First-principles data

## LiSn3Cl7 (C2221)
r2SCAN+rVV10 results
calculated least direct gap with spin-orbit coupling: 3.21 eV

## LaBiO$_{4}$ (C2/c, No. 15), electrons
r2SCAN+SOC results
Seebeck coefficient at 900 K (doping 1e+18 per cm³): -542 μV/K
Seebeck coefficient at 900 K (doping 1e+19 per cm³): -346 μV/K
Seebeck coefficient at 900 K (doping 1e+20 per cm³): -165 μV/K
Seebeck coefficient at 900 K (doping 1e+21 per cm³): -51 μV/K

## Ga$_{2}$SiSe (I$\bar{4}$2d, No. 122), holes
HSE06+SOC results
Seebeck coefficient at 900 K (doping 1e+18 per cm³): 706 μV/K
Seebeck coefficient at 900 K (doping 1e+19 per cm³): 508 μV/K
Seebeck coefficient at 900 K (doping 1e+20 per cm³): 314 μV/K
Seebeck coefficient at 900 K (doping 1e+21 per cm³): 140 μV/K

## CuSbTe$_{2}$ (R$\bar{3}$m, No. 166)
r2SCAN+rVV10 results
shear modulus: 25 GPa
Young's modulus: 68 GPa

## CaMgAsCl (R-3m)
r2SCAN+rVV10 results
electron mass (in the ab plane): 0.33 m_e
electron mass (along c): 1.1 m_e

## MgNi$_{4}$Sn$_{6}$ (I$\bar{4}$2m, No. 121)
r2SCAN results
interband ε2 (3 eV): 17
interband ε2 (5 eV): 8.4

## ScGaAl (Pnma, No. 62)
r2SCAN results
states at the Fermi level per eV per atom of its element (Sc 3d): 1.22
states at the Fermi level per eV per atom of its element (Ga 4s): 0.025
states at the Fermi level per eV per atom of its element (Ga 4p): 0.18
states at the Fermi level per eV per atom of its element (Al 3p): 0.33

## C$_{16}$H$_{14}$N$_{4}$O$_{2}$S (P$\bar{1}$, No. 2)
r2SCAN+rVV10 shifted to the HSE06 gap results
refractive index at long wavelengths: 1.85
electronic permittivity: 3.43
refractive index at 589 nm: 1.92
birefringence at long wavelengths: 0.463
birefringence at 589 nm: 0.550
Abbe number: 17

## AgCoSeS (Cm, No. 8)
r2SCAN+rVV10 results
remark: doubtful: the cell and its end members may not have kept one structure
energy of mixing from AgCoS2 and AgCoSe2 in the R-3m structure: 3.623 meV/atom

## BeZrTe (P$\bar{3}$m1, No. 164)
r2SCAN results
bulk modulus: 43 GPa

## YPd$_{4}$Cu$_{3}$ (P4/mmm, No. 123)
r2SCAN results
bulk modulus: 144 GPa

## amorphous Co87Zr7B6
r2SCAN results
remark: a learned potential made the glass; some cells are partly ordered; this method failed its lab check
vibrational thermal conductivity at 300 K: 0.92 W/(m K)

## B$_{2}$PSb (R3m, No. 160)
WC results
calculated smallest direct gap: 0.972 eV

## ZnTiH$_{6}$ (R$\bar{3}$m, No. 166)
PET-MAD-S 1.6 (machine-learned potential) results
formation energy: 0.3 eV per atom

## Ba$_{2}$GaBiP (P2$_{1}$/m, No. 11)
r2SCAN+rVV10 results
states at Fermi level with spin-orbit coupling: 0.43 per eV per atom

## CsLaCdBr6 (P-31c)
r2SCAN results
r2SCAN gap without the coupling: 4.02 eV

## CdIn$_{2}$PbAs$_{4}$ (I$\bar{4}$2m, No. 121)
PET-OMAD-S (machine-learned potential) results
lowest optical phonon at the zone centre (negative if imaginary): 46.03 cm⁻¹
mean lattice thermal conductivity at 300 K: 8.638 W/(m K)
lattice thermal conductivity across the c axis at 300 K: 8.652 W/(m K)
lattice thermal conductivity along the c axis at 300 K: 8.609 W/(m K)
mean lattice thermal conductivity at 300 K with a single isotope of each element: 8.690 W/(m K)

## Cd2TeS (I-42d)
r2SCAN results
remark: signs depend on the cell's orientation
second-harmonic coefficient (d14): -34.6 pm/V

## ZrIrPdZn (F$\bar{4}$3m, No. 216)
r2SCAN results
nearest neighbours (Ir–Zn): 2.75 Å
nearest neighbours (Zr–Ir): 2.75 Å
nearest neighbours (Zr–Pd): 2.75 Å

## BaMn$_{3}$(PO$_{4}$)$_{3}$ (Imma, No. 74), (0 1 0) surface, a half-occupied layer of O termination above a half-occupied layer of BaPO$_{2}$, a half-occupied layer of O and MnO$_{2}$
r2SCAN results
work function: 5.3 eV

## BaYSi4N7 (P63mc)
r2SCAN results
hydrostatic bulk modulus: 182 GPa

## Mg3HgS4 (P-43m)
r2SCAN results
calculated widest gap near the Fermi level: 2.401 eV
calculated gap between filled and empty levels: 2.401 eV

## Sr$_{2}$Ir$_{3}$AgSb$_{4}$ (P$\bar{4}$m2, No. 115)
r2SCAN results
states at the Fermi level per eV per atom of its element (Sr 4d): 0.34
states at the Fermi level per eV per atom of its element (Ir 5d): 0.66
states at the Fermi level per eV per atom of its element (Ag 4d): 0.094
states at the Fermi level per eV per atom of its element (Sb 5s): 0.037
states at the Fermi level per eV per atom of its element (Sb 5p): 0.38

## Hf$_{3}$Zr$_{3}$GaBi$_{2}$ (P$\bar{6}$2m, No. 189), (10$\bar{1}$0) surface, 13.2 Å thick film
PBEsol results
work function: 3.7 eV